Calculated properties

Sr₂RhBiN in P4/mmm; r²SCAN+rVV10; absorption cross section per unit volume of a small sphere in water from 400 to 700 nm: 23 μm²/μm³; absorption cross section per unit volume of a small sphere in water from 700 to 1350 nm: 8.9 μm²/μm³